Computed values

DFT-r2SCAN predicts that TlLa3O6 (space group Cmc21, orthorhombic) has an E_above_hull of 0.0 meV per atom, an energy of cohesion of 6.07 eV atom⁻¹, a crystal density of 7.15 g/cm^3 and a heat of formation with spin-orbit effects included of -2.975 eV atom⁻¹. DFT-HSE06 predicts that the (10-1) surface of Ca3Si2As4 (space group P21/c, monoclinic) (Si termination above SiAs, from the bulk band edges) has a conduction band minimum below the vacuum level of 3.03 eV. DFT-HSE06 predicts that Rb2PrUS4 (space group P2/m, monoclinic) (remark: 4f levels left out) has a calculated E_g^dir of 0.71 eV. r2SCAN+rVV10 predicts that Eu3Tl2 (space group C2/c, monoclinic) has a modulus of elasticity in shear of 13 GPa and an E of 35 GPa. PBEsol+SOC gives La2FeZnO6 (space group R-3, rhombohedral) (15 GPa) a net spin moment of 0.20 μ_B/atom. DFT-r2SCAN predicts that CsRb2HgH5 (space group I4/mcm, tetragonal) has an average QTAIM atomic volume of Cs of 39.6 Å3, an average QTAIM atomic volume of Rb of 29.8 Å3, an average QTAIM atomic volume of Hg of 30.2 Å3 and an average QTAIM atomic volume of H of 14.4 Å3. r2SCAN+U predicts that NiVF6 (space group P-1) has a formation energy from the elements of -2.75 eV atom⁻¹. DFT-r2SCAN gives RhIr3Al4 (space group I4/mmm, tetragonal) a modulus of elasticity in shear of 117 GPa, an E of 302 GPa, a ν of 0.29, a crystal density of 12.2 g/cm^3, a bulk modulus B of 242 GPa and a universal anisotropy index (5G_V/G_R + K_V/K_R − 6) of 0.19. DFT-r2SCAN gives NbMnNi2 (space group I4/mmm, tetragonal) (120° spin-spiral state) a net spin moment of 0.00 μ_B/atom. DFT-PBEsol predicts that Li2YGaTe4 (space group I-4) has a formation energy from the elements of -0.79 eV atom⁻¹. DFT-PBEsol predicts that Hf4Cr2CN5 (space group P-3m1, trigonal) has a lattice parameter along the a axis of 3.147 Å and a length of lattice vector c of 14.81 Å. DFT-HSE06 predicts that the (114) surface of TbBi2O4Br (space group P4/mmm) (ending in BiO2 over TbBr, from the bulk band edges) (remark: 4f levels left out) has a valence band maximum below the vacuum level of 6.06 eV. DFT-r2SCAN predicts that germanium incorporated on the aluminum sublattice (next to 2 Al) in Y3CuAl3 (space group P-1, triclinic) (substituted fraction x = 1/12) has a lattice parameter along the a axis of 4.401 Å, a b-axis length of 5.796 Å, a length of lattice vector c of 13.57 Å, an average nearest-neighbor distance at the 2-coordinate dopant site of 2.613 Å and a lattice volume change on a per-atom basis of -1.045 %. DFT-r2SCAN gives YScAg2 (space group P4/mmm, tetragonal) a density of states within about 0.2 eV of the Fermi energy of 0.675 states/eV per atom, an average Fermi velocity of 4.632 10⁵ m/s, a Drude ħω_p (rms average over x, y and z) of 4.675 eV, a free-carrier plasma energy in the ab plane of 4.944 eV, an ω_p ∥ c of 4.084 eV and a directionally averaged resistivity–mean free path product of 12.29 10⁻¹⁶ Ω m². r2SCAN+rVV10 shifted to the HSE06 gap predicts that KOsH2Cl8 (space group P-1) has a calculated energy difference ΔE (absorption onset minus band gap) of 0.03 eV, an optical absorption edge at 10 μm⁻¹ (direct transitions only) of 2.45 eV, a coefficient of direct absorption for 589 nm light of 0.00 per μm and an ideal PCE at 0.5 μm absorber thickness (direct transitions only) of 14.7 %. r2SCAN+rVV10 predicts that Li5YS4 (space group Immm, orthorhombic) has an incompressibility of 44 GPa. DFT-r2SCAN predicts that YCu8Zn4 (space group I4/mmm) has a bare intraband plasma frequency ħω_p of 5.77 eV, a lowest principal unscreened plasma frequency of 5.15 eV, a lowest plasmon energy of 12.33 eV, a −ε_1/ε_2 at 633 nm of 1.6, a solar absorptance α_s (opaque) of 24 % and a visible light transmittance of a 10 nm film of 35 %. DFT-r2SCAN predicts that YMnC2 (space group Amm2, orthorhombic) has a shortest C–C bond length of 1.41 Å, a Mn–C nearest-neighbor distance of 1.98 Å and an Y–C nearest-neighbor distance of 2.61 Å. DFT-r2SCAN gives the (102) surface of Sc2SnTe4 (space group Pnma, orthorhombic) a specific surface energy of 0.38 J m-2. PBE0 gives tetragonal FeTe (space group P4/nmm) a calculated E_gap of 2.75 eV. DFT-r2SCAN gives a crystalline Ti3NbC4/HfO2 stack (remark: a learned potential made the glass; this method failed its lab check) an eWF of 4.394 eV. DFT-r2SCAN predicts that AgMg2GaS4 (space group I-42m) has a mass-specific isochoric heat capacity at 298 K of 0.502 J/(g K). DFT-r2SCAN gives La12Fe6Ga (space group Im-3, cubic) a shortest Fe–Fe bond length of 2.23 Å, a La–Fe nearest-neighbor distance of 2.90 Å and a La–Ga nearest-neighbor distance of 3.63 Å. r2SCAN with spin–orbit coupling gives ZrTiCoPd (space group P4mm, tetragonal) a local orbital moment on Co for spin quantisation along the a axis of 0.042 μB and a local orbital moment on Pd for spin quantisation along the a axis of 0.006 μB.